Simulation summary

| Formula | Space group | Functional | Remark | Result |
|---|---|---|---|---|
| Cu2Co3SnS8 | R-3m | r2SCAN+rVV10 | - | unit-cell volume (hexagonal axes, Z = 3) 680.4 Å³ |
| Li2BaGe | Pmmn | r²SCAN | - | unit-cell volume 200.6 Å³; number of atoms in the cell 8 |
| Ho4CoNi3 | Pm | r²SCAN | - | unit-cell volume 156.4 Å³; number of formula units Z 1 |
| GaVO3 | R-3 | r2SCAN+U | - | unit-cell volume (hexagonal axes) 298.2 Å³; number of formula units Z 6 |
| InAl4P4As | Imm2 | r²SCAN | - | unit-cell volume 437.9 Å³; number of formula units Z 2; volume per atom 21.89 Å³ |
| ZnSnO3 | C2/m | PW91 | - | unit-cell volume 255.7 Å³; number of formula units Z 4 |
| Mg3TiO5 | Pbam | r²SCAN | - | unit-cell volume 353.2 Å³; number of atoms in the cell 36 |
| ErAsSe | Pnma | r²SCAN | - | unit-cell volume 260.8 Å³; number of atoms in the cell 12 |
| AlAsO4 | P2/c | r²SCAN | - | unit-cell volume 105.6 Å³; number of atoms in the cell 12; volume per atom 8.800 Å³ |
| Sc2LaAlO6 | R3 | PBE | - | unit-cell volume (hexagonal axes, Z = 3) 368.3 Å³; volume per atom 12.28 Å³ |
| Cu3VO4 | I-42m | MACE-MPA-0+D3(BJ) (machine-learned potential) | - | unit-cell volume (Z = 2) 190.1 Å³ |
| GdTe3 | Cmcm | rVV10 | - | unit-cell volume 506.4 Å³; number of atoms in the cell 16; volume per atom 31.65 Å³ |
| TiZr2O6 | P-3m1 | PBEsol | - | unit-cell volume 92.03 Å³; number of atoms in the cell 9 |
| Hf2Ta3CN4 | Cm | PET-OMat-S (machine-learned potential) | - | unit-cell volume 226.1 Å³; number of formula units Z 2; volume per atom 11.30 Å³ |
| PbAl2SnO6 | R3 | PBE | - | unit-cell volume (hexagonal axes) 339.1 Å³; number of atoms in the cell 30 |
| ScTi5Co6 | Immm | r²SCAN | - | unit-cell volume 328.7 Å³; number of formula units Z 2 |
| EuLiTeF | P4/nmm | SevenNet-0 (machine-learned potential) | - | unit-cell volume 172.1 Å³; number of atoms in the cell 8 |
| Hf2Se3 | C2/c | PBEsol | - | unit-cell volume 431.0 Å³; number of atoms in the cell 20 |
| ZnCl2 | R-3m | PBE+D3(BJ) | - | unit-cell volume (hexagonal axes, Z = 3) 191.3 Å³ |
| NaLaNiCuAs2 | P-6m2 | r²SCAN | - | unit-cell volume (Z = 2) 243.8 Å³; volume per atom 20.31 Å³ |
| WCr3P6Sb2 | Cm | SevenNet-l3i5 (machine-learned potential) | - | unit-cell volume 363.9 Å³; number of atoms in the cell 24 |
| Sr3HfMn2O9 | P-3m1 | PBE+U | - | unit-cell volume 381.3 Å³; number of atoms in the cell 30; volume per atom 12.71 Å³ |
| CrFePt2 | Pmmm | PBE | - | unit-cell volume 56.41 Å³; number of formula units Z 1; volume per atom 14.10 Å³ |
| Rh | Fm-3m | optB88-vdW | - | unit-cell volume 56.84 Å³; number of atoms in the cell 4 |
| Ta2Mo | Fmmm | PBE | - | unit-cell volume (Z = 4) 208.6 Å³ |
| LaPt12Cu21Zn2 | R-3 | r²SCAN | - | unit-cell volume (hexagonal axes, Z = 3) 1461 Å³; volume per atom 13.53 Å³ |
| Sc2AuSn | F-43m | r²SCAN | - | unit-cell volume 337.5 Å³; number of formula units Z 4 |
| SiGe7 | P-4m2 | PBEsol | - | unit-cell volume 179.2 Å³; number of atoms in the cell 8; volume per atom 22.40 Å³ |
| NpFe2Si2 | I4/mmm | r²SCAN | doubtful: it relaxed to a cell whose proportions differ from the given one's by over 8% | unit-cell volume 158.1 Å³; number of formula units Z 2 |
| Cs5S2Cl | P2_12_12_1 | r2SCAN+rVV10 | - | unit-cell volume 1267 Å³; number of atoms in the cell 32; volume per atom 39.60 Å³ |
| CSe2 | Pbcn | SevenNet-0+D3(BJ) (machine-learned potential) | doubtful: it relaxed to a cell whose proportions differ from the given one's by over 8% | unit-cell volume (12 atoms) 383.1 Å³ |
| Cs2PoO3 | P-3 | r²SCAN | - | unit-cell volume (12 atoms) 324.0 Å³ |